DFT results

Formula & Symmetry & Case & Method & Remark & Result \\
\hline
theta-aluminum(III) oxide & - & N-Mg pair (N_{O}–Mg_{Al}) & r²SCAN & - & E_bind (positive if bound) for Mg_{Al}⁰ + N_{O}²⁺ -> (Mg_{Al}-N_{O})²⁺ 0.72 eV; E_bind (positive if bound) for Mg_{Al}⁻ + N_{O}²⁺ -> (Mg_{Al}-N_{O})⁺ 1.30 eV; E_bind (positive if bound) for Mg_{Al}⁻ + N_{O}⁺ -> (Mg_{Al}-N_{O})⁰ 0.42 eV; E_bind (positive if bound) for Mg_{Al}⁻ + N_{O}⁰ -> (Mg_{Al}-N_{O})⁻ -0.29 eV; E_bind (positive if bound) for Mg_{Al}⁻ + N_{O}⁻ -> (Mg_{Al}-N_{O})²⁻ -1.04 eV \\
m-zirconium(IV) oxide & - & F-F pair (F_{O}–F_{O}) & PBE0 & - & E_bind (positive if bound) for F_{O}⁺ + F_{O}⁺ -> (F_{O}-F_{O})²⁺ -0.17 eV; E_bind (positive if bound) for F_{O}⁰ + F_{O}⁺ -> (F_{O}-F_{O})⁺ 0.09 eV; E_bind (positive if bound) for F_{O}⁰ + F_{O}⁰ -> (F_{O}-F_{O})⁰ 0.14 eV \\
molybdenite (moly disulfide) & #194 & Nb-Cl pair (Nb_{Mo}–Cl_{S}) & r²SCAN & - & E_bind (positive if bound) for Cl_{S}⁺ + Nb_{Mo}⁻ -> (Cl_{S}-Nb_{Mo})⁰ 0.68 eV; E_bind (positive if bound) for Cl_{S}⁰ + Nb_{Mo}⁻ -> (Cl_{S}-Nb_{Mo})⁻ 0.25 eV \\
HfZrO4 & Pc & vacancy of Hf next to a vacancy of O, an ordered alloy & HSE & the host may rearrange around v_Hf–v_O(+2); a lower state of v_Hf–v_O(+2) may be missing; v_Hf(0) can rearrange into a lower defect; the host may rearrange around v_Hf(0); v_Hf can rearrange into a lower defect & E_bind (positive if bound) for Vac_{Hf}⁰ + Vac_{O}²⁺ -> (Vac_{Hf}-Vac_{O})²⁺ 1.43 eV \\
hexagonal La2O3 & P-3m1 & Zr on La's site next to a vacancy of La & HSE & a level of Zr_La(0) may be missing & E_bind (positive if bound) for Zr_{La}⁰ + Vac_{La}³⁻ -> (Zr_{La}-Vac_{La})³⁻ 0.41 eV \\
4H-carborundum & - & F-Be pair (Fᵢ–Be_{Si}) & HSE & the host may rearrange around Be_Si–F_i(+1); Be_Si–F_i can rearrange into a lower defect & E_bind (positive if bound) for Be_{Si}⁰ + Fᵢ⁺ -> (Be_{Si}-Fᵢ)⁺ 2.66 eV \\
diamond cubic elemental silicon & #227 & H-Ga pair (Hᵢ–Ga_{Si}) & HSE & - & E_bind (positive if bound) for Ga_{Si}⁻ + Hᵢ⁺ -> (Ga_{Si}-Hᵢ)⁰ 1.00 eV \\
quartz (silicon(IV) oxide) & #154 & S-S pair (S_{O}–S_{O}) & HSE & - & E_bind (positive if bound) for S_{O}⁺ + S_{O}⁺ -> (S_{O}-S_{O})²⁺ 0.79 eV; E_bind (positive if bound) for S_{O}⁰ + S_{O}⁺ -> (S_{O}-S_{O})⁺ 0.76 eV; E_bind (positive if bound) for S_{O}⁰ + S_{O}⁰ -> (S_{O}-S_{O})⁰ 0.05 eV \\
monoclinic hafnium(IV) oxide & #14 & Li-vacancy pair (Liᵢ–Vac_{Hf}) & HSE & the host may rearrange around v_Hf–Li_i(+2); a lower state of v_Hf–Li_i(+2) may be missing; v_Hf(+1) can rearrange into a lower defect; the host may rearrange around v_Hf(+1); a lower state of v_Hf(+1) may be missing & E_bind (positive if bound) for Vac_{Hf}⁺ + Liᵢ⁺ -> (Vac_{Hf}-Liᵢ)²⁺ 1.59 eV \\
cubic Y2O3 & Ia-3 & Si on Y's site next to Si on Y's site & HSE & the host may rearrange around Si_Y–Si_Y(0) & E_bind (positive if bound) for Si_{Y}⁻ + Si_{Y}⁺ -> (Si_{Y}-Si_{Y})⁰ 1.08 eV \\
alpha-tin(II) oxide & - & vacancy-F pair (Vac_{O}–F_{O}) & HSE & - & E_bind (positive if bound) for F_{O}⁺ + Vac_{O}²⁺ -> (F_{O}-Vac_{O})³⁺ -0.17 eV; E_bind (positive if bound) for F_{O}⁺ + Vac_{O}⁰ -> (F_{O}-Vac_{O})⁺ -0.01 eV \\
anatase titanium(IV) oxide & #141 & Mg-Mg pair (Mg_{Ti}–Mg_{Ti}) & r²SCAN & the host may rearrange around Mg_Ti–Mg_Ti(0) & E_bind (positive if bound) for Mg_{Ti}⁰ + Mg_{Ti}⁰ -> (Mg_{Ti}-Mg_{Ti})⁰ 1.15 eV \\
beta-trisilicon tetranitride & - & H-vacancy pair (Hᵢ–Vac_{N}) & HSE & - & E_bind (positive if bound) for Vac_{N}⁺ + Hᵢ⁺ -> (Vac_{N}-Hᵢ)²⁺ 0.18 eV; E_bind (positive if bound) for Vac_{N}⁻ + Hᵢ⁻ -> (Vac_{N}-Hᵢ)²⁻ 1.12 eV; E_bind (positive if bound) for Vac_{N}²⁻ + Hᵢ⁻ -> (Vac_{N}-Hᵢ)³⁻ 0.50 eV \\
wurtzite aluminium nitride & - & vacancy-Si pair (Vac_{N}–Si_{Al}) & r²SCAN & Si_Al–v_N(+4) may not be converged & E_bind (positive if bound) for Si_{Al}⁺ + Vac_{N}³⁺ -> (Si_{Al}-Vac_{N})⁴⁺ -1.62 eV \\
zinc-blende GaAs & F-43m & N on As's site next to N on As's site & HSE & - & E_bind (positive if bound) for N_{As}⁰ + N_{As}⁰ -> (N_{As}-N_{As})⁰ -0.25 eV \\
beta-gallium sesquioxide & - & H-N pair (Hᵢ–N_{O}) & HSE & - & E_bind (positive if bound) for Fermi energy at mid-gap 1.15 eV; E_bind (positive if bound) for Fermi energy at the conduction band edge 1.53 eV; E_bind (positive if bound) for neutral pair from neutral constituents 3.24 eV \\